Computed values

As4Mn5Sb (No. 71) was studied in GGA-PBEsol, where its unit cell volume equals 338.3 Å³, its number of formula units Z equals 2 and its volume per atom equals 16.92 Å³.